According to DFT (r2SCAN), Hf₃InZn₂ [P4/mmm] has a DOS within ~0.2 eV of EF of 0.769 states/eV per atom, an isotropically averaged Drude plasma energy of 4.159 eV, a bare in-plane plasma frequency ωp,ab of 4.530 eV, a c-axis Drude plasma frequency of 3.294 eV, a (ρλ)_avg over directions of 12.86 10⁻¹⁶ Ω m² and an in-plane ρλ product of 10.66 10⁻¹⁶ Ω m².
According to DFT (r2SCAN), Ag₄C₂O₅S [Pm] has an orientationally averaged effective hole mass (harmonic average) of 0.966 mₑ and a highest zone-center phonon frequency of the computed cell of 1590 cm^-1.
According to r²SCAN+rVV10, Na4BaSi2Se6 [C2] has a computed VBM–CBM gap of 3.0 eV.
At the r²SCAN+rVV10 level, Br₈Ca₃Na₂ [C2/m] (for T = 300 K) shows an ω at 50% κph accumulation (100 nm grains) of 29 cm^-1 and an ω at 90% κph accumulation (100 nm grains) of 115 cm^-1.